DFT results

DFT (r2SCAN) run on tetragonal Ti5Al2Sn (I4/mmm, No. 139) finished: second-order elastic constant C11 = 170 GPa, second-order elastic constant C12 = 85.7 GPa, second-order elastic constant C13 = 91.5 GPa, second-order elastic constant C33 = 162 GPa, second-order elastic constant C44 = 108 GPa, second-order elastic constant C66 = 95.4 GPa
r2SCAN+rVV10 run on Bi2MgF12 (P-1) finished: second-order elastic constant C44 = 22.2 GPa, second-order elastic constant C55 = 23.8 GPa, second-order elastic constant C66 = 20.1 GPa, second-order elastic constant C14 = -5.7 GPa, second-order elastic constant C15 = -3.7 GPa, second-order elastic constant C16 = 4.1 GPa